Computed values

r2SCAN shifted to the HSE06 gap predicts that Tl2CrNpO8 in Cmmm has a n(0) of 2.38, an electronic contribution to the dielectric constant of 5.65, a refractive index at 589 nm of 2.51, a long-wavelength birefringence of 0.361, a birefringence at a wavelength of 589 nm of 0.436 and a direct absorption onset at α = 1 μm⁻¹ of 2.77 eV.

r2SCAN+U shifted to the HSE06 gap predicts that Rb4Fe3F12 in C2/m has a n(0) of 1.54, an electronic contribution to the dielectric constant of 2.39, a refractive index at 589 nm of 1.56, a long-wavelength birefringence of 0.014, a birefringence at a wavelength of 589 nm of 0.016 and a direct absorption onset at α = 1 μm⁻¹ of 4.61 eV.